LDA run on V3Zn (Pm-3m), no spin (remark: doubtful: it includes the strain energy of another functional's geometry) finished: ΔE with respect to the FM-initialized state = -0.35 meV per V atom